First-principles data

Calculations on the (10-10) surface of Ca3Mg2Cu2Sb4 in P-3m1 (ending in half a plane of Ca over MgCuSb2) with r2SCAN+rVV10 yield a tensile surface stress τ averaged over in-plane directions of 0.1 N/m.
Calculations on a (1 0 1)-oriented Ba$_{2}$Cu$_{3}$O$_{5}$ surface in Immm (terminated by Ba over O) with DFT-r2SCAN yield a tensile surface stress τ averaged over in-plane directions of 1.1 N/m.